Computed values

At the r2SCAN+rVV10 level, rhombohedral InPo (space group R3m, #160) shows a calculated band gap of 0.0 eV.